Computed values

At the r²SCAN level, NiAs-type TiS(101̄1) surface (terminated by Ti over S) shows a vacuum work function of 3.20 eV.

According to HSE06, PbMgZnSe3 [P3m1] (on the lattice of PbCdZnSe3) has a calculated Eg of 1.89 eV.

At the r²SCAN level, BaCuZn2 [R-3m] shows an interband ε2 at 0.5 eV of 41, an interband ε2 at 0.75 eV of 36, an interband ε2 at 1 eV of 20, an interband ε2 at 1.25 eV of 16, an interband ε2 at 1.5 eV of 20 and an interband ε2 at 2 eV of 8.0.

At the r²SCAN level, SrCaNi₈Sn₄ [I422, no. 97] shows a volume per atom of 16.6 Å³ per atom.